DFT results

Task: estimate the r2SCAN+rVV10 result for rhombohedral C60 polymer (carbon) (R3̄m, no. 166).
Answer: unit cell volume (hexagonal axes, 180 atoms) 1777 Å³

Q: What does DFT-PBEsol give for anhydrous magnesium sulfate (I4̄, no. 82)?
A: The unit cell volume is 208.0 Å³ and the number of formula units Z is 2.

Task: estimate the r2SCAN+rVV10 result for HfCs₂SeS₂ (Cmcm, no. 63).
Answer: unit cell volume 806.6 Å³ and number of formula units Z 4

Q: What does DFT (r2SCAN) give for SnSi₁₃ (R3, no. 146)?
A: The unit cell volume (hexagonal axes) is 882.4 Å³, the number of atoms in the cell is 42 and the volume per atom is 21.01 Å³.

Q: What does DFT-PBEsol give for Pd₃NbMg₂ (P4/mmm, no. 123)?
A: The unit cell volume (Z = 1) is 93.12 Å³.

Q: What does DFT (r2SCAN) give for barium hexafluorohafnate (R3̄, no. 148)?
A: The unit cell volume (hexagonal axes) is 355.4 Å³, the number of formula units Z is 3 and the volume per atom is 14.81 Å³.

Q: What does DFT (r2SCAN) give for La2AuGe3 (Fmmm)?
A: The unit cell volume (Z = 8) is 1140 Å³.

Task: estimate the PET-OMat-S (machine-learned potential) result for Zr₂SrBaO₆ (P4/mmm, no. 123).
Answer: unit cell volume 148.6 Å³ and number of formula units Z 1

Q: What does RPBE give for L12 Pd₃Fe (Pm3̄m, no. 221)?
A: The unit cell volume (Z = 1) is 60.56 Å³.

Q: What does hybrid DFT (HSE06) give for Cu₃As₂O₈ (P1̄, no. 2) (remark: not the ground state)?
A: The unit cell volume is 159.5 Å³ and the number of formula units Z is 1.

Q: What does PBE+D3(BJ) give for MoWS₂Te₂ (P3m1, no. 156)?
A: The unit cell volume is 122.1 Å³ and the number of formula units Z is 1.

Q: What does DFT (LDA) give for SnHfO₄ (Cmmm, no. 65)?
A: The unit cell volume (Z = 2) is 144.6 Å³.

Task: estimate the hybrid DFT (HSE06) result for tantalum(IV) oxide (I4₁/a, no. 88).
Answer: unit cell volume 1121 Å³ and number of atoms in the cell 96

Task: estimate the r2SCAN+rVV10 result for Ba₂Sb (I4/mmm, no. 139).
Answer: unit cell volume 512.5 Å³, number of formula units Z 4 and volume per atom 42.71 Å³

Q: What does HSEsol give for cesium hexafluorostannate(IV) (P3̄m1, no. 164)?
A: The unit cell volume (9 atoms) is 170.4 Å³ and the volume per atom is 18.93 Å³.

Q: What does DFT-PBEsol give for IrCuIn2 (Pmmm)?
A: The unit cell volume (Z = 1) is 66.04 Å³.

Task: estimate the rVV10 result for C26H10N4 (P-1) (remark: doubtful: two programs disagree under rVV10).
Answer: unit cell volume 431.0 Å³ and number of formula units Z 1

Q: What does DFT-PBEsol give for AgPt₂Ra₂ (Immm, no. 71)?
A: The unit cell volume (Z = 2) is 265.9 Å³.

Q: What does hybrid DFT (HSE06) give for Th₂N₂Se (P3̄m1, no. 164)?
A: The unit cell volume (Z = 1) is 100.5 Å³.

Task: estimate the DFT (r2SCAN) result for Nb₄RuLaBa₂O₁₅ (P4/mbm, no. 127).
Answer: unit cell volume 626.1 Å³, number of formula units Z 2 and volume per atom 13.61 Å³

Task: estimate the DFT (r2SCAN) result for Co (Fm-3m).
Answer: unit cell volume 43.44 Å³ and number of atoms in the cell 4

Q: What does DFT (r2SCAN) give for Ruddlesden-Popper HfSr₂O₄?
A: The unit cell volume is 213.2 Å³ and the number of formula units Z is 2.

Task: estimate the DFT (r2SCAN) result for RhLaCd₂ (Cmcm, no. 63).
Answer: unit cell volume 362.9 Å³ and number of atoms in the cell 16

Task: estimate the r2SCAN+rVV10 result for Al₂NaKTe₄ (P4/mcc, no. 124).
Answer: unit cell volume 482.1 Å³ and number of formula units Z 2

Q: What does rigid-ion Morse (force field) give for ordered Sn₀.₅Si₀.₅O₂ (I4₁/amd, no. 141)?
A: The unit cell volume (24 atoms) is 258.0 Å³.

Task: estimate the DFT-PBEsol result for Co₂SrAs₂ (I4/mmm, no. 139).
Answer: unit cell volume (10 atoms) 174.3 Å³

Task: estimate the DFT (r2SCAN) result for TiZn₂Ca₂N₄ (R3̄m, no. 166).
Answer: unit cell volume (hexagonal axes) 322.4 Å³ and number of atoms in the cell 27

Task: estimate the DFT (r2SCAN) result for RbCrS₂O₈ (C2/m, no. 12).
Answer: unit cell volume 364.6 Å³, number of atoms in the cell 24 and volume per atom 15.19 Å³

Task: estimate the DFT (r2SCAN) result for AlFe₆Ge (P4/mmm, no. 123).
Answer: unit cell volume (Z = 1) 96.96 Å³

Q: What does DFT-PBE give for SnZn₅ (R32, no. 155)?
A: The unit cell volume (hexagonal axes) is 335.7 Å³, the number of formula units Z is 3 and the volume per atom is 18.65 Å³.

Task: estimate the DFT (r2SCAN) result for Re₄MoN₃ (P6₃/mmc, no. 194).
Answer: unit cell volume 176.5 Å³ and number of formula units Z 2

Task: estimate the r2SCAN+rVV10 result for ordered CdI₁.₇₅Cl₀.₂₅ (P3m1, no. 156).
Answer: unit cell volume 412.8 Å³ and number of atoms in the cell 12